Calculated properties

Formula; Space group; Theory; Result
Th3Si(P2O7)4; P1; r2SCAN; volume of the unit cell (40 atoms) 576.8 Å³
Np6TlO18; P1, triclinic; r2SCAN+U; "cell volume 454.0 Å³; number of formula units Z 1"
MoNb2Ta4; Cmmm, orthorhombic; LDA; "conventional cell volume (14 atoms) 242.5 Å³; volume per atom 17.32 Å³"
ordered Hg0.25Cd0.75Se; P-43m, cubic; r2SCAN-L; "unit cell volume 236.4 Å³; number of atoms in the cell 8"
SnScCsO4; C2/m, monoclinic; r2SCAN; cell volume V (28 atoms) 498.4 Å³
Rb2TlBiS3; P-1; r2SCAN+rVV10; "volume of the unit cell 451.8 Å³; number of formula units Z 2"
Sn2Mn3VC2; P3m1, trigonal; optPBE-vdW; "unit cell volume 105.0 Å³; number of formula units Z 1"
Rb5Cl4I; C2/m, monoclinic; PET-OMat-S (machine-learned potential); "unit-cell volume 808.8 Å³; number of formula units Z 2; volume per atom 40.44 Å³"
baddeleyite-type TaNO; -; r2SCAN; cell volume (12 atoms) 128.0 Å³
Y5SbP4; Immm; SevenNet-l3i5 (machine-learned potential); "cell volume V 485.3 Å³; number of formula units Z 2"
KGeNbO5; P-1, triclinic; r2SCAN+rVV10; "volume of the unit cell 421.1 Å³; number of formula units Z 4; volume per atom 13.16 Å³"
3R-NbSe2; R3m; vdW-DF-cx; unit cell volume (hexagonal axes, 9 atoms) 191.9 Å³
CoFe5Mn2; C2/m, monoclinic; PET-OMat-S (machine-learned potential); "cell volume V (16 atoms) 180.5 Å³; volume per atom 11.28 Å³"
cubic perovskite NbBaO3; -; LDA; "volume of the conventional unit cell 67.45 Å³; number of atoms in the cell 5"
HT-CoLiO2; -; PBEsol; cell volume V (hexagonal axes, 12 atoms) 94.77 Å³
Au3AgS2; R-3m, rhombohedral; r2SCAN+rVV10; unit-cell volume (hexagonal axes, 18 atoms) 407.9 Å³
AlBN2; P3m1, trigonal; WC; unit-cell volume (Z = 1) 33.03 Å³
Na2Ca3S4; R-3m; r2SCAN; "volume of the unit cell (hexagonal axes) 615.3 Å³; number of atoms in the cell 27"
Ga3P2As; I-4m2, tetragonal; PBE; unit cell volume (12 atoms) 265.9 Å³
V2SiP2S2; P-6m2, hexagonal; PBEsol; "volume of the unit cell (Z = 1) 111.8 Å³; volume per atom 15.98 Å³"
Ti2CrRuN4; P3m1; r2SCAN; conventional cell volume (Z = 1) 74.79 Å³
AlTi4GeC2; P-6m2, hexagonal; PET-OMat-S (machine-learned potential); unit cell volume (Z = 1) 109.7 Å³
CaNi2Sn; R-3m; r2SCAN; "unit cell volume (hexagonal axes) 237.6 Å³; number of formula units Z 3; volume per atom 19.80 Å³"
chalcopyrite MgSiP2; I-42d; r2SCAN; "unit-cell volume 333.8 Å³; number of atoms in the cell 16"
B4 MgS; -; PBEsol; "unit cell volume (Z = 2) 92.47 Å³; volume per atom 23.12 Å³"
Li2AgGaSiS5; P21; HSE06; "cell volume 408.2 Å³; number of atoms in the cell 20"
CoMo2B2; Immm, orthorhombic; PBEsol; "unit-cell volume 100.2 Å³; number of atoms in the cell 10; volume per atom 10.02 Å³"
Ag4Cs2BrCl5; Amm2, orthorhombic; SevenNet-l3i5 (machine-learned potential); "cell volume 819.1 Å³; number of atoms in the cell 24"
CoSiTe4; P21, monoclinic; r2SCAN+rVV10; "conventional cell volume 1902 Å³; number of atoms in the cell 72; volume per atom 26.41 Å³"
La6Sb2AsTe3; C2/m, monoclinic; N12; "conventional cell volume 774.0 Å³; number of atoms in the cell 24; volume per atom 32.25 Å³"
NbScC2; R-3m, rhombohedral; r2SCAN+rVV10; "cell volume V (hexagonal axes) 140.5 Å³; number of atoms in the cell 12; volume per atom 11.71 Å³"
B2TaNbO8; I-4m2, tetragonal; MACE-MPA-0 (machine-learned potential); "unit cell volume 219.2 Å³; number of formula units Z 2"